{"formula": "hexagonal close-packed Re", "case": "pressurized to 7.5 GPa", "xc": "PBEsol", "dilatation ΔV/V [%]": -1.814}
{"formula": "Tl", "sg": "P6₃/mmc, No. 194", "case": "pressurized to 2 GPa", "xc": "r2SCAN", "dilatation ΔV/V [%]": -5.430}
{"formula": "CaZn₂Sb₂ (calcium zinc antimonide)", "sg": "P3̄m1, No. 164", "case": "pressurized to 1.5 GPa", "xc": "r2SCAN", "dilatation ΔV/V [%]": -2.799}
{"formula": "alpha-AlH₃", "case": "pressurized to 1.5 GPa", "xc": "PBEsol", "dilatation ΔV/V [%]": -3.727}
{"formula": "RbLaO₂ (rubidium lanthanum oxide)", "sg": "R3̄m, No. 166", "case": "pressurized to 7.5 GPa", "xc": "PBEsol", "dilatation ΔV/V [%]": -8.366}
{"formula": "rhombohedral LaAlO₃", "case": "pressurized to 9 GPa", "xc": "r2SCAN", "dilatation ΔV/V [%]": -4.006}
{"formula": "LaAlGe (lanthanum aluminum germanide)", "sg": "I4₁md, No. 109", "case": "pressurized to 1 GPa", "xc": "PBEsol", "dilatation ΔV/V [%]": -1.239}
{"formula": "rorisite (CaFCl)", "sg": "P4/nmm", "case": "at 6 GPa", "xc": "PBEsol", "dilatation ΔV/V [%]": -7.833}
{"formula": "InN (indium nitride)", "case": "pressurized to 15 GPa", "xc": "PBEsol", "dilatation ΔV/V [%]": -8.584}
{"formula": "Ti₂CS MAX phase", "case": "pressurized to 2.5 GPa", "xc": "PBEsol", "dilatation ΔV/V [%]": -1.230}
{"formula": "ordered Sc₀.₅In₀.₅N", "sg": "P4/mmm, No. 123", "case": "pressurized to 3 GPa", "xc": "PBEsol", "dilatation ΔV/V [%]": -1.474}
{"formula": "PtS (platinum sulfide)", "sg": "P4₂/mmc, No. 131", "case": "pressurized to 4 GPa", "xc": "r2SCAN", "dilatation ΔV/V [%]": -2.740}
{"formula": "AlN (aluminum nitride)", "case": "pressurized to 15 GPa", "xc": "PBEsol", "dilatation ΔV/V [%]": -6.348}
{"formula": "hexagonal close-packed Zr", "case": "pressurized to 4 GPa", "xc": "PBEsol", "dilatation ΔV/V [%]": -3.802}
{"formula": "3R-CuGaO₂", "case": "pressurized to 5 GPa", "xc": "PBEsol", "dilatation ΔV/V [%]": -2.917}
{"formula": "AlBAs₂", "sg": "R3m, No. 160", "case": "pressurized to 5 GPa", "xc": "PBEsol", "dilatation ΔV/V [%]": -4.906}
{"formula": "alpha-quartz SiO₂", "sg": "P3₁21, No. 152", "case": "pressurized to 2 GPa", "xc": "PBEsol", "dilatation ΔV/V [%]": -5.380}
{"formula": "delafossite AgInO₂", "sg": "R3̄m, No. 166", "case": "pressurized to 8 GPa", "xc": "PBEsol", "dilatation ΔV/V [%]": -5.730}
{"formula": "CdAs₂O₆", "sg": "P3̄1m, No. 162", "case": "pressurized to 3 GPa", "xc": "PBEsol", "dilatation ΔV/V [%]": -2.133}
{"formula": "CdCl₂ (cadmium chloride)", "sg": "R3̄m, No. 166", "case": "pressurized to 1.5 GPa", "xc": "PBE+D3(BJ)", "dilatation ΔV/V [%]": -5.995}
{"formula": "BaMg₂Sb₂ (barium magnesium antimonide)", "sg": "P3̄m1, No. 164", "case": "pressurized to 1.5 GPa", "xc": "PBEsol", "dilatation ΔV/V [%]": -3.454}
{"formula": "MoPI", "sg": "P-6m2", "case": "at 4 GPa", "xc": "rev-vdW-DF2", "dilatation ΔV/V [%]": -5.790}
{"formula": "ilmenite MgTiO₃", "case": "pressurized to 5 GPa", "xc": "PBEsol", "dilatation ΔV/V [%]": -2.697}
{"formula": "rhombohedral Al₄C₃", "case": "pressurized to 10 GPa", "xc": "PBEsol", "dilatation ΔV/V [%]": -5.295}
{"formula": "Li₂CN₂", "sg": "I4/mmm, No. 139", "case": "pressurized to 9 GPa", "xc": "PBEsol", "dilatation ΔV/V [%]": -13.55}
{"formula": "LaAgSb₂ (lanthanum silver antimonide)", "sg": "P4/nmm, No. 129", "case": "pressurized to 4 GPa", "xc": "PBEsol", "dilatation ΔV/V [%]": -5.001}
{"formula": "WC-type MoP", "case": "pressurized to 16 GPa", "xc": "PBEsol", "dilatation ΔV/V [%]": -5.838}
{"formula": "CaCN₂", "sg": "R3̄m, No. 166", "case": "pressurized to 5 GPa", "xc": "r2SCAN", "dilatation ΔV/V [%]": -6.021}
{"formula": "hcp Mg", "sg": "P63/mmc", "case": "at 0.5 GPa", "xc": "PBEsol", "dilatation ΔV/V [%]": -1.278}
{"formula": "PbSb₂O₆", "sg": "P3̄1m, No. 162", "case": "pressurized to 6 GPa", "xc": "PBEsol", "dilatation ΔV/V [%]": -5.679}
{"formula": "AlB2-type MoB₂", "case": "pressurized to 4 GPa", "xc": "PBEsol", "dilatation ΔV/V [%]": -1.208}
{"formula": "zircon-type LuPO4", "sg": "I41/amd", "case": "at 6 GPa", "xc": "PBEsol", "dilatation ΔV/V [%]": -3.486}